Gallium-site beryllium complexed with a vacancy on the gallium sublattice in β-gallia (C2/m, No. 12) was studied in HSE06 hybrid DFT (remark: Be_Ga–v_Ga can rearrange into a lower defect; the host may rearrange around v_Ga(-2); v_Ga can rearrange into a lower defect), where its E_bind for (Be_Ga–V_Ga)^{3-} formed from Be_Ga^{1-} + V_Ga^{2-} (positive if bound) equals -0.45 eV.
Al on Hf's site next to Al on Hf's site in HfO2 (Pca21) was studied in r2SCAN meta-GGA, where its E_bind for (Al_Hf–Al_Hf)^{2-} formed from Al_Hf^{1-} + Al_Hf^{1-} (positive if bound) equals 0.12 eV.